Q: What does DFT-r2SCAN give for Fe3Al2Ge (space group P63/mmc)?
A: The cell volume V is 155.5 Å³, the number of formula units Z is 2 and the volume per atom is 12.96 Å³.